First-principles data

formula, symmetry, case, method, remark, result
Sr3Bi2Se6, R-3m, -, rev-vdW-DF2, -, V/N 30.4 Å3/atom
alpha-alumina, -, C_Al–H_i pair, r²SCAN, C_Al–H_i(-2) has rearranged away from the named sites, metastable double acceptor level (-/2-) above Ev 4.92 eV
Ba7Sc6Al2O19, P63/mmc, -, r²SCAN, has imaginary modes; without LO-TO splitting, highest Γ-point phonon frequency 1011 cm⁻¹
La2PdPt, Amm2, -, r²SCAN, -, single-crystal elastic constant C11 103 GPa; single-crystal elastic constant C12 66.5 GPa; single-crystal elastic constant C13 76.8 GPa; single-crystal elastic constant C22 108 GPa; single-crystal elastic constant C23 61.5 GPa; single-crystal elastic constant C33 99.4 GPa
Ti3V2Si3, P63/mcm, -, r²SCAN, -, real dielectric function ε1(633 nm) -1.7; dielectric loss factor ε″ at 633 nm wavelength 24
anti-Ruddlesden-Popper Ba4Sb2O, -, -, G0W0@r2SCAN (with r2SCAN's spin-orbit coupling added), -, "minimum vertical band gap from one-shot GW with spin-orbit coupling 1.37 eV; calculated Eg,dir − Eg (G0W0+SOC) 0.00 eV"
C12H7Cl2NO6, Pc, -, r2SCAN+rVV10 shifted to the HSE06 gap, -, n(0) 1.85; electronic dielectric constant 3.44; n(589 nm) 1.97; long-wavelength refractive-index anisotropy 0.497; birefringence at 589 nm 0.662; photon energy hν at the 1 per micron onset of direct absorption 2.34 eV
CsEu(SO4)2, P-3, -, r²SCAN, -, magnitude of the S quadrupole coupling constant 4.61 MHz; highest nuclear quadrupole resonance frequency of sulfur 2.31 MHz
Al4Sb3As, P-43m, -, r2SCAN+rVV10, -, calculated band gap Eg 1.14 eV
Zn2SnGeW2O12, P-3, -, HSE, -, calculated band gap Eg 3.87 eV
BaMgAg2Au, Imm2, -, r²SCAN, -, magnitude of the Mg quadrupole coupling constant 1.26 MHz; highest nuclear quadrupole resonance frequency of magnesium 0.377 MHz
Cd4SeS3, R3m, at 300 K, r2SCAN+rVV10, -, frequency at 50% cumulative lattice thermal conductivity for 100 nm grains 44 cm⁻¹; frequency at 90% cumulative lattice thermal conductivity for 100 nm grains 108 cm⁻¹